Computed values

crystal; space group; functional; result
Ruddlesden-Popper Sr3Cr2O7; I4/mmm; DFT-r2SCAN; "unit cell volume 291.1 Å³; number of atoms in the cell 24; volume per atom 12.13 Å³"
Li2BiSbTe4; Pmma; DFT-r2SCAN; "unit cell volume 470.9 Å³; number of formula units Z 2"